Simulation summary

(1 0 0) ordered Hg0.5Cd0.5Se surface (space group Pmn21, No. 31), terminated by HgCdSe2 over HgCdSe2, from the bulk band edges
functional: r2SCAN+rVV10
surface ionization energy: 5.6 eV

Ca3Pd2Al9 (space group Immm, No. 71)
functional: r2SCAN
permittivity at 633 nm (ε1): -5.2
permittivity at 633 nm (ε2): 23

TaP (103) grown on Nb5B6 (010)
functional: r2SCAN+rVV10
work of separation: 4.53 J/m²
shortest distance across: 2.41 Å
contact potential: 0.89 eV

CoRuS4 (space group P21/c, No. 14)
functional: r2SCAN
field gradient Vzz (Co): -2.92 ×10²¹ V/m²
field gradient's asymmetry (Co): 0.47
quadrupole coupling size (Co): 29.7 MHz
highest NQR line (Co): 6.21 MHz
field gradient Vzz (Ru): -3.31 ×10²¹ V/m²
field gradient's asymmetry (Ru): 0.62

Ta4Co5As5 (space group I-4), Co vacancy, site 8g at 0.11 0.71 0.49
functional: r2SCAN with HSE06 band edges
unpaired electrons (charge +1): 0.00
unpaired electrons (charge 0): 1

K2Li14Pb3O14 (space group Immm, No. 71)
functional: r2SCAN
remark: without LO-TO splitting
top optical phonon: 696 cm-1

Sc2V3O8 (space group C2/m, No. 12)
functional: Meep, on r2SCAN with the gap of HSE06
wire-grid extinction ratio at 365 nm: 2.4 dB
wire-grid transmittance at 365 nm: 86 %

NiNb2Te2O10 (space group P-1)
functional: HSE06
sizes of the largest moments within atomic spheres (Ni): 1.73 μB

Ti4VBi2 (space group I4/mcm, No. 140)
functional: r2SCAN
plasma frequency: 2.06 eV
rms Fermi velocity: 1.98 ×10⁵ m/s
resistivity times mean free path: 28.3 ×10⁻¹⁶ Ω m²
lowest plasma frequency: 1.62 eV
highest plasma frequency: 2.74 eV
resistivity times mean free path along best axis: 14.2 ×10⁻¹⁶ Ω m²

Al4NP3 (space group Amm2, No. 38)
functional: r2SCAN
lowest optical phonon at the zone centre (negative if imaginary): 110.9 cm⁻¹

Mg2SnF6 (space group P-31m, No. 162)
functional: r2SCAN
remark: without LO-TO splitting
top optical phonon: 455 cm-1

ZnTe (110) grown on GeS (001), fit 2
functional: r2SCAN+rVV10
work of separation: 0.239 J/m²
shortest distance across: 2.50 Å
interface dipole: 0.0726 eV

Pt2CdGe (space group Pmmn, No. 59)
functional: r2SCAN
states at the Fermi level: 0.28 per eV per atom

C16H12I2N4 (space group P21/c, No. 14)
functional: r2SCAN
r2SCAN gap without the coupling: 1.47 eV

diamond cubic Si (space group Fd-3m)
functional: a model fitted to full electron-phonon transport (PBEsol, on bands fitted to HSE06's)
best power factor with electrons, as a mean over directions, by a model fitted to full matrix elements: 130 μW/(cm K²)

Sc4Bi2SbAs (space group P2/m, No. 10)
functional: r2SCAN+rVV10
reflectance (450 nm): 49 %
reflectance (550 nm): 42 %
reflectance (633 nm): 41 %
reflectance (650 nm): 41 %

Ba4Au2Zn (space group Cm)
functional: r2SCAN
net moment: 0.0 μB/atom

Bi4HgS7 (space group Cm)
functional: r2SCAN+rVV10 shifted to the HSE06 gap
refractive index at long wavelengths: 3.40
electronic permittivity: 11.5
refractive index at 589 nm: 4.20
birefringence at long wavelengths: 0.299
birefringence at 589 nm: 0.626
onset of direct absorption at 1 per μm: 2.01 eV

2H-gallium(II) sulfide, at T = 300 K
functional: r2SCAN+rVV10
median speed (heat carriers along the worst direction): 1.2 km/s
median lifetime (heat carriers along the worst direction): 67 ps

CuAlS2 (110) on top of GaSb (110)
functional: r2SCAN+rVV10 with HSE06 band edges
valence offset (film less substrate): -1.33 eV
conduction offset (film less substrate): 1.19 eV

m-hafnium dioxide, Ti-O pair (Ti_Hf–O_i)
functional: r2SCAN
metastable transition level above valence band (0/-1): 1.78 eV
metastable transition level above valence band (-1/-2): 1.33 eV

trifluorosulfonium tetrafluoroborate (space group Pnma, No. 62)
functional: r2SCAN+rVV10
energy of formation: -2.4 eV/atom
experimental value: (SF3)(BF4) (phase not stated): formation enthalpy = -2025 kJ/mol (298 K)

θ-aluminium oxide, N-vacancy pair (N_O–V_Al)
functional: PBE0
remark: N_O–v_Al can rearrange into a lower defect; the host may rearrange around v_Al(+1)
binding energy (positive if they attract) (N_O(+2) + v_Al(+1) → N_O–v_Al(+3)): 6.37 eV

Sn2Se3 (space group Pnma), (001) surface, 7.1 Å film
functional: PBEsol
surface electron affinity: 4.8 eV